compound & symmetry & functional & result \\
\hline
CuGaO2 & Pna21 & r2SCAN+U & unit-cell volume (16 atoms) 189.4 Å³; volume per atom 11.84 Å³ \\
SrNi5Sn2 & Immm & r2SCAN & unit cell volume (Z = 2) 267.8 Å³ \\
AlGaN2 & P-6m2 & vdW-DF-cx & unit-cell volume 59.97 Å³; number of atoms in the cell 4 \\
AsGaInN & P3m1 & TPSS & unit cell volume 75.79 Å³; number of atoms in the cell 4; volume per atom 18.95 Å³ \\
TeMoN2Br2 & P-6m2 & PBE & unit cell volume 112.5 Å³; number of atoms in the cell 6 \\
AlN & F-43m & r2SCAN & unit-cell volume (Z = 4) 83.30 Å³ \\
Cu$_{2}$NaSe$_{2}$ & Amm2 & r2SCAN+rVV10 & unit cell volume 195.5 Å³; number of formula units Z 2 \\
N$_{5}$Nb$_{2}$Ta$_{2}$Ti & P$\bar{6}$m2 & r2SCAN & conventional cell volume (Z = 1) 106.4 Å³; volume per atom 10.64 Å³ \\
F$_{3}$InMn & P2$_{1}$3 & r2SCANh & cell volume 320.0 Å³; number of atoms in the cell 20 \\
barium metatantalate & Pbam & PBEsol & volume of the conventional unit cell (Z = 2) 248.4 Å³; volume per atom 13.80 Å³ \\
L11 CuNi & R$\bar{3}$m & PBEsol & unit cell volume (hexagonal axes, Z = 3) 64.50 Å³; volume per atom 10.75 Å³ \\
As$_{5}$In$_{6}$Sb & P3m1 & MACE-MPA-0 (machine-learned potential) & conventional cell volume 369.4 Å³; number of atoms in the cell 12 \\
CrIr & P4/mmm & PET-OMat-S (machine-learned potential) & unit cell volume (Z = 1) 26.30 Å³; volume per atom 13.15 Å³ \\
ScAuGa & P63mc & PBEsol & conventional cell volume 107.0 Å³; number of atoms in the cell 6 \\
BaNaO$_{9}$P$_{3}$ & P2$_{1}$2$_{1}$2$_{1}$ & revPBE+D3 & volume of the conventional unit cell 791.8 Å³; number of atoms in the cell 56 \\
CaF2 & P42/mnm & MS-PBEl & unit-cell volume 100.9 Å³; number of formula units Z 2 \\